First-principles data

Ir; PET-OMat-S (machine-learned potential); cell volume V (4 atoms): 58.06 Å³; volume per atom: 14.52 Å³
orthorhombic Co4Ni [Immm, No. 71]; PET-OMat-S (machine-learned potential); cell volume (Z = 2): 108.4 Å³